First-principles data

monoclinic Bi2 Ca2 Pd1 (space group C2/m) by r²SCAN+rVV10 => reflectivity at 450 nm 38 %, reflectivity at 550 nm 37 %, reflectivity at 633 nm 39 %, reflectivity at 650 nm 41 %
monoclinic In5 Rh2 Sc4 (space group P2/m) by r2SCAN => reflectivity at 450 nm 48 %, reflectivity at 550 nm 53 %, reflectivity at 633 nm 59 %, reflectivity at 650 nm 60 %
tetragonal Al1 Au2 Cu1 (space group P4/mmm) by r2SCAN => reflectivity at 450 nm 56 %, reflectivity at 550 nm 56 %, reflectivity at 633 nm 63 %, reflectivity at 650 nm 66 %
tetragonal Hf4 Rh3 Zn1 (space group I4/mmm) by r2SCAN => reflectivity at 450 nm 38 %, reflectivity at 550 nm 44 %, reflectivity at 633 nm 52 %, reflectivity at 650 nm 53 %
orthorhombic Au3 Ca2 Pd1 (space group Pmm2) by r2SCAN => reflectivity at 450 nm 43 %, reflectivity at 550 nm 41 %, reflectivity at 633 nm 44 %, reflectivity at 650 nm 46 %
tetragonal Nb2 Pt1 Sn1 (space group P4/mmm) by r2SCAN => reflectivity at 450 nm 45 %, reflectivity at 550 nm 56 %, reflectivity at 633 nm 58 %, reflectivity at 650 nm 58 %
tetragonal Si1 Sr2 Zn7 (space group P-4m2) by r2SCAN => reflectivity at 450 nm 50 %, reflectivity at 550 nm 66 %, reflectivity at 633 nm 62 %, reflectivity at 650 nm 61 %
tetragonal Rh1 Ru5 V2 (space group I4/mmm) by r2SCAN => reflectivity at 450 nm 73 %, reflectivity at 550 nm 71 %, reflectivity at 633 nm 68 %, reflectivity at 650 nm 68 %